Compound, Space group, Theory, Electron population outside the atomic regions per formula unit
Sc2N (scandium nitride), R-3m, r2SCAN meta-GGA, 0.67